Computed values

Formula  Symmetry  Case  Method  Remark  Result
rhombohedral KPt2S3  R-3m, No. 166  Va_S center  r2SCAN with HSE06 band edges  -  zero-phonon transition energy for electron capture by the q = +1 defect 1.59 eV; structural relaxation energy after a defect of charge +1 captures an electron 0.26 eV; ⟨ħω⟩ (e⁻ capture, initial q = +1) 21 meV; Huang–Rhys factor (lower bound) for electron capture in the +1 charge state 12.1; configuration-coordinate crossing-point barrier for electron capture by the +1 charge state 1.70 eV; photoluminescence peak energy for radiative recombination of a conduction-band electron with the defect in charge state +1 1.33 eV
orthorhombic Ca2TiO4  Pnma, No. 62  Li_Ca center, Wyck. 4a, frac. coords. 0 0 0  r2SCAN with HSE06 band edges  further charges may be stable  zero-phonon transition energy for electron capture by the q = 0 defect 4.38 eV; structural relaxation energy after a defect of charge 0 captures an electron 0.96 eV; ⟨ħω⟩ (e⁻ capture, initial q = 0) 66 meV; Huang–Rhys factor (lower bound) for electron capture in the 0 charge state 14.6; configuration-coordinate crossing-point barrier for electron capture by the 0 charge state 3.03 eV; photoluminescence peak energy for radiative recombination of a conduction-band electron with the defect in charge state 0 3.42 eV
tetragonal ZnIn2SnP4  I-42m, No. 121  Va_P center  r2SCAN with HSE06 band edges  -  E_ZPL (hole capture, initial charge 0) 0.75 eV; relaxation energy for hole capture in charge state 0 0.42 eV; average phonon energy for hole capture in charge state 0 14 meV; lower bound on the electron–phonon coupling strength (Huang–Rhys S) for hole capture at defect charge 0 30.7; classical energy barrier for hole capture by multiphonon emission at charge 0 0.06 eV
NiAs-type BaO  P63/mmc, No. 194  N_O center  r2SCAN with HSE06 band edges  -  E_ZPL (hole capture, initial charge -1) 2.13 eV; relaxation energy for hole capture in charge state -1 0.66 eV; average phonon energy for hole capture in charge state -1 33 meV; lower bound on the electron–phonon coupling strength (Huang–Rhys S) for hole capture at defect charge -1 20.3; classical energy barrier for hole capture by multiphonon emission at charge -1 0.82 eV; emission maximum assuming radiative hole capture by a center of charge -1 1.47 eV
AgZn2AlSe4  I-42m  Ag vacancy  r2SCAN with HSE06 band edges  further charges may be stable  zero-phonon transition energy for electron capture by the q = 0 defect 1.93 eV; structural relaxation energy after a defect of charge 0 captures an electron 0.41 eV; ⟨ħω⟩ (e⁻ capture, initial q = 0) 23 meV; Huang–Rhys factor (lower bound) for electron capture in the 0 charge state 17.8; configuration-coordinate crossing-point barrier for electron capture by the 0 charge state 1.44 eV; photoluminescence peak energy for radiative recombination of a conduction-band electron with the defect in charge state 0 1.53 eV
monoclinic Sr3MoO6  P21/c, No. 14  Mo_Sr center, Wyck. 2a, frac. coords. 0 0 0  r2SCAN with HSE06 band edges  further charges may be stable  zero-phonon transition energy for electron capture by the q = +5 defect 2.51 eV; structural relaxation energy after a defect of charge +5 captures an electron 0.39 eV; ⟨ħω⟩ (e⁻ capture, initial q = +5) 37 meV; configuration-coordinate crossing-point barrier for electron capture by the +5 charge state 2.92 eV; photoluminescence peak energy for radiative recombination of a conduction-band electron with the defect in charge state +5 2.12 eV; emission FWHM at 300 K for electron capture in charge state +5 0.36 eV
tetragonal PbTiO3  P4mm  Pb on Ti's site  r2SCAN with HSE06 band edges  further charges may be stable  zero-phonon transition energy for electron capture by the q = -1 defect 1.69 eV; structural relaxation energy after a defect of charge -1 captures an electron 0.98 eV; ⟨ħω⟩ (e⁻ capture, initial q = -1) 65 meV; Huang–Rhys factor (lower bound) for electron capture in the -1 charge state 15.1; configuration-coordinate crossing-point barrier for electron capture by the -1 charge state 0.13 eV; photoluminescence peak energy for radiative recombination of a conduction-band electron with the defect in charge state -1 0.71 eV
monoclinic Dy2O3  C2/m, No. 12  S_O center, Wyck. 2a, frac. coords. 0 0 0  r2SCAN with HSE06 band edges  further charges may be stable  zero-phonon transition energy for electron capture by the q = +1 defect 4.71 eV; structural relaxation energy after a defect of charge +1 captures an electron 0.57 eV; ⟨ħω⟩ (e⁻ capture, initial q = +1) 47 meV; Huang–Rhys factor (lower bound) for electron capture in the +1 charge state 12.2; configuration-coordinate crossing-point barrier for electron capture by the +1 charge state 7.44 eV; photoluminescence peak energy for radiative recombination of a conduction-band electron with the defect in charge state +1 4.14 eV